r2SCAN + spin-orbit coupling run on Mg2GeO4 [Pnma], electrons finished: Seebeck coefficient at 300 K and a carrier concentration of 1e+18 cm⁻³ = -375 uV/K, Seebeck coefficient at 300 K and a carrier concentration of 1e+19 cm⁻³ = -188 uV/K, Seebeck coefficient at 300 K and a carrier concentration of 1e+20 cm⁻³ = -56 uV/K
r2SCAN + spin-orbit coupling run on Mg6 S1 Se5 [C2/m], free holes finished: Seebeck coefficient at 300 K and a carrier concentration of 1e+18 cm⁻³ = 560 uV/K, Seebeck coefficient at 300 K and a carrier concentration of 1e+19 cm⁻³ = 365 uV/K, Seebeck coefficient at 300 K and a carrier concentration of 1e+20 cm⁻³ = 189 uV/K, Seebeck coefficient at 300 K and a carrier concentration of 1e+21 cm⁻³ = 70 uV/K
r2SCAN + spin-orbit coupling run on indium sulfide InS [Pnnm], free carriers (electrons) finished: Seebeck coefficient at 300 K and a carrier concentration of 1e+18 cm⁻³ = -442 uV/K, Seebeck coefficient at 300 K and a carrier concentration of 1e+19 cm⁻³ = -248 uV/K, Seebeck coefficient at 300 K and a carrier concentration of 1e+20 cm⁻³ = -91 uV/K
r2SCAN + spin-orbit coupling run on strontium magnesium bismuth antimonide Sr₂MgBiSb [Cmc2₁], free holes (remark: The undoped crystal's own electrons and holes change the coefficient by 10 μV/K or more up to 10¹⁸ per cm³ at 900 K, and the second set's often at heavier doping and lower temperature too. Those values hang on the gap, and on giving electrons and holes the same relaxation time. r2SCAN usually makes a gap too narrow. HSE06 gives these bands a gap of 0.88 eV) finished: Seebeck coefficient at 300 K and a carrier concentration of 1e+18 cm⁻³ = 453 uV/K, Seebeck coefficient at 300 K and a carrier concentration of 1e+19 cm⁻³ = 263 uV/K, Seebeck coefficient at 300 K and a carrier concentration of 1e+20 cm⁻³ = 112 uV/K, Seebeck coefficient at 300 K and a carrier concentration of 1e+21 cm⁻³ = 21 uV/K
HSE06 + spin-orbit coupling run on tetragonal HfH₂, free carriers (electrons) finished: Seebeck coefficient at 300 K and a carrier concentration of 1e+18 cm⁻³ = -5 uV/K, Seebeck coefficient at 300 K and a carrier concentration of 1e+19 cm⁻³ = -5 uV/K, Seebeck coefficient at 300 K and a carrier concentration of 1e+20 cm⁻³ = -5 uV/K, Seebeck coefficient at 300 K and a carrier concentration of 1e+21 cm⁻³ = -6 uV/K
r2SCAN + spin-orbit coupling run on K2CuNbSe4 [Fddd], electrons finished: Seebeck coefficient at 300 K and a carrier concentration of 1e+18 cm⁻³ = -611 uV/K, Seebeck coefficient at 300 K and a carrier concentration of 1e+19 cm⁻³ = -413 uV/K, Seebeck coefficient at 300 K and a carrier concentration of 1e+20 cm⁻³ = -219 uV/K, Seebeck coefficient at 300 K and a carrier concentration of 1e+21 cm⁻³ = -63 uV/K
HSE06 + spin-orbit coupling run on NaGaO2 [Pna21], electrons finished: Seebeck coefficient at 300 K and a carrier concentration of 1e+18 cm⁻³ = -368 uV/K, Seebeck coefficient at 300 K and a carrier concentration of 1e+19 cm⁻³ = -181 uV/K, Seebeck coefficient at 300 K and a carrier concentration of 1e+20 cm⁻³ = -53 uV/K
HSE06 + spin-orbit coupling run on lithium platinum hydride Li₂PtH₆ [Fm3̄m], free holes finished: Seebeck coefficient at 300 K and a carrier concentration of 1e+18 cm⁻³ = 707 uV/K, Seebeck coefficient at 300 K and a carrier concentration of 1e+19 cm⁻³ = 509 uV/K, Seebeck coefficient at 300 K and a carrier concentration of 1e+20 cm⁻³ = 317 uV/K, Seebeck coefficient at 300 K and a carrier concentration of 1e+21 cm⁻³ = 146 uV/K
r2SCAN + spin-orbit coupling run on NaY(BH4)4 [Cmcm], electrons finished: Seebeck coefficient at 300 K and a carrier concentration of 1e+18 cm⁻³ = -566 uV/K, Seebeck coefficient at 300 K and a carrier concentration of 1e+19 cm⁻³ = -368 uV/K, Seebeck coefficient at 300 K and a carrier concentration of 1e+20 cm⁻³ = -175 uV/K, Seebeck coefficient at 300 K and a carrier concentration of 1e+21 cm⁻³ = -47 uV/K
r2SCAN + spin-orbit coupling run on HfTi2Pd4Sb4 [I-42m], holes (remark: The undoped crystal's own electrons and holes change the coefficient by 10 μV/K or more up to 10¹⁸ per cm³ at 600 K and up to 10¹⁹ at 900 K, and the second set's often at heavier doping and lower temperature too. Those values hang on the gap, and on giving electrons and holes the same relaxation time) finished: Seebeck coefficient at 300 K and a carrier concentration of 1e+18 cm⁻³ = 604 uV/K, Seebeck coefficient at 300 K and a carrier concentration of 1e+19 cm⁻³ = 408 uV/K, Seebeck coefficient at 300 K and a carrier concentration of 1e+20 cm⁻³ = 230 uV/K, Seebeck coefficient at 300 K and a carrier concentration of 1e+21 cm⁻³ = 98 uV/K
HSE06 + spin-orbit coupling run on gallium aluminum telluride GaAlTe₃ [Cc], free holes finished: Seebeck coefficient at 300 K and a carrier concentration of 1e+18 cm⁻³ = 410 uV/K, Seebeck coefficient at 300 K and a carrier concentration of 1e+19 cm⁻³ = 223 uV/K, Seebeck coefficient at 300 K and a carrier concentration of 1e+20 cm⁻³ = 92 uV/K, Seebeck coefficient at 300 K and a carrier concentration of 1e+21 cm⁻³ = 38 uV/K
r2SCAN + spin-orbit coupling run on lithium strontium tantalum oxide LiSr₃TaO₆ [R3̄c], free holes finished: Seebeck coefficient at 300 K and a carrier concentration of 1e+18 cm⁻³ = 729 uV/K, Seebeck coefficient at 300 K and a carrier concentration of 1e+19 cm⁻³ = 531 uV/K, Seebeck coefficient at 300 K and a carrier concentration of 1e+20 cm⁻³ = 334 uV/K, Seebeck coefficient at 300 K and a carrier concentration of 1e+21 cm⁻³ = 148 uV/K
r2SCAN + spin-orbit coupling run on Cd(CH₄N₂S)₂(SCN)₂ [P1̄], free carriers (electrons) finished: Seebeck coefficient at 300 K and a carrier concentration of 1e+18 cm⁻³ = -647 uV/K, Seebeck coefficient at 300 K and a carrier concentration of 1e+19 cm⁻³ = -450 uV/K, Seebeck coefficient at 300 K and a carrier concentration of 1e+20 cm⁻³ = -262 uV/K, Seebeck coefficient at 300 K and a carrier concentration of 1e+21 cm⁻³ = -108 uV/K
r2SCAN + spin-orbit coupling run on ZnGeAs2 [P-4m2], electrons (remark: The undoped crystal's own electrons and holes change the coefficient by 10 μV/K or more up to 10¹⁹ per cm³ at 300 K, up to 10²⁰ at 600 K and up to 10²⁰ at 900 K, and the second set's often at heavier doping and lower temperature too. Those values hang on the overlap, and on giving electrons and holes the same relaxation time. r2SCAN can close a real gap) finished: Seebeck coefficient at 300 K and a carrier concentration of 1e+18 cm⁻³ = 0 uV/K, Seebeck coefficient at 300 K and a carrier concentration of 1e+19 cm⁻³ = -6 uV/K, Seebeck coefficient at 300 K and a carrier concentration of 1e+20 cm⁻³ = -39 uV/K
r2SCAN + spin-orbit coupling run on Sc4SeS5 [C2/m], holes (remark: The undoped crystal's own electrons and holes change the coefficient by 10 μV/K or more up to 10¹⁹ per cm³ at 600 K and up to 10²⁰ at 900 K, and the second set's often at heavier doping and lower temperature too. Those values, of which some even have their sign reversed, hang on the gap, and on giving electrons and holes the same relaxation time. r2SCAN usually makes a gap too narrow. HSE06 gives these bands a gap of 0.95 eV) finished: Seebeck coefficient at 300 K and a carrier concentration of 1e+18 cm⁻³ = 534 uV/K, Seebeck coefficient at 300 K and a carrier concentration of 1e+19 cm⁻³ = 342 uV/K, Seebeck coefficient at 300 K and a carrier concentration of 1e+20 cm⁻³ = 176 uV/K, Seebeck coefficient at 300 K and a carrier concentration of 1e+21 cm⁻³ = 58 uV/K
HSE06 + spin-orbit coupling run on tetragonal ZrOS [P4/nmm], free carriers (electrons) finished: Seebeck coefficient at 300 K and a carrier concentration of 1e+18 cm⁻³ = -384 uV/K, Seebeck coefficient at 300 K and a carrier concentration of 1e+19 cm⁻³ = -195 uV/K, Seebeck coefficient at 300 K and a carrier concentration of 1e+20 cm⁻³ = -59 uV/K